Computed values

r²SCAN run on Y4FeAg (C2/c) finished: ⟨q_Bader⟩(Y) = 1.11 e, ⟨q_Bader⟩(Fe) = -2.27 e, ⟨q_Bader⟩(Ag) = -2.17 e